DFT results

Compound; Space group; Method; DOS(EF) [per eV per atom]
Sr2Mg6Si3; P-62m, no. 189; r2SCAN; 0.31
Rh2ZrSb; P63/mmc, no. 194; r2SCAN; 0.55